Formula  Symmetry  System  Method  Remark  Result
Li₃Rh₂Ga₃  R3m, #160  -  DFT (r2SCAN)  -  ε_2 at 0.5 eV excluding the intraband (Drude) term 138; ε_2 at 0.75 eV excluding the intraband (Drude) term 62; ε_2 at 1 eV excluding the intraband (Drude) term 35; ε_2 at 1.25 eV excluding the intraband (Drude) term 20; ε_2 at 1.5 eV excluding the intraband (Drude) term 12; ε_2 at 2 eV excluding the intraband (Drude) term 9.6
delafossite CuGaO2  R-3m  Ga on Cu's site  r²SCAN with HSE06 band edges  further charges may be stable  PL band width W(300 K) for hole capture by the 0 state 0.36 eV
As_Si at the B-type NiSi₂/Si(111) interface  -  1.95×10¹⁴ per cm²  DFT (r2SCAN)  an idealized interface; this method failed its lab check  energy for Si-site substitution in the NiSi₂ interior with respect to the main interfacial site 0.98 eV
Sc₅Ag₄Sn  P4/mmm, #123  on the lattice of Sc5Ag4Al  DFT (LDA)  doubtful: the average over energy may be far from the value at the Fermi level itself, and can even change the other way  DOS near E_F (about ±0.2 eV) 0.898 states/eV per atom
Na₂Mg₂FeH₈  Pbam, #55  -  DFT (r2SCAN)  -  average Bader volume per Na atom 9.2 Å^3; average Bader volume per Mg atom 5.7 Å^3; average Bader volume per Fe atom 11.8 Å^3; average Bader volume per H atom 10.6 Å^3
Mg3Co9Si16O39(CN)F9  P1  -  r²SCAN+U+rVV10  the magnetic order is undecided  largest local moment 2.63 μB; μ_0M_s 0.29 T; energy of the lowest non-ferromagnetic order relative to the ferromagnetic state 0.0 meV per magnetic atom
RhIr₃Si₄  Pm, #6  -  DFT (r2SCAN)  -  Fermi-level density of states g(E_F) in the presence of SOC 0.21 per eV per atom; binding energy per atom relative to free atoms (SOC included) 6.12 eV per atom
Bi₅V₂O₁₂  C2, #5  -  hybrid DFT (HSE06)  -  magnitude of the largest V magnetic moment within atomic spheres 0.78 μB